Calculated properties

YSc2In3Se6 in C2/m, #12, N_Se, lattice site 8j, frac. coords. 0.24 0.17 0.21, grown under conditions where the defect forms most readily | r2SCAN+rVV10 with HSE06 band edges | formation energy with Fermi level in mid gap: 0.64 eV
RbPbVO4 in P21/m, #11 | r2SCAN + spin-orbit coupling | valence spin splitting: 0.00 meV | valence spin splitting coefficient α: 0.00 eV Å | conduction spin splitting: 0.00 meV | conduction spin splitting coefficient α: 0.00 eV Å
LiUSiO5 in C2/c, #15 | r2SCAN+U | energy above hull: 17 meV/atom | density: 5.23 g/cm³
GaCr3HfSe8 in R3m, at 300 K | DFT-r2SCAN | lattice thermal conductivity (a): 6.4 W/(m K) | lattice thermal conductivity (b): 6.4 W/(m K) | lattice thermal conductivity (c): 6.6 W/(m K)
Fe4MnCoPt4Ni2 in P4mm, #99, (2+2) SL | DFT-r2SCAN | density of states within about 0.4 eV of the Fermi level: 0.693 states/eV per atom | spin polarisation near the Fermi level: -59.10 % | largest spin moment on one atom: 3.852 μB
Zr10Al6O in P-31m, #162 | DFT-r2SCAN | mean Bader basin volume (Zr): 17.7 Å³ | mean Bader basin volume (Al): 23.4 Å³ | mean Bader basin volume (O): 11.5 Å³
PbLa2SnO6 in R3 | r2SCAN+rVV10 | hole mass (harmonic mean over directions): 1.986 m_e
Nb2RuPtSn2 in I-42d | DFT-r2SCAN | energy above hull: 0.0 meV/atom | cohesive energy: 5.76 eV/atom | density: 9.98 g/cm³ | formation energy with spin-orbit coupling: -0.528 eV/atom